MgC₂ (No. 136), biaxially strained by -0.8% in the (110) plane; r²SCAN; out-of-plane strain ε⊥ for the (110) orientation: 0.227 %
YFeGa (P4/nmm), +1% biaxial strain in the (110) plane; r²SCAN; out-of-plane strain ε⊥ for the (110) orientation: -0.429 %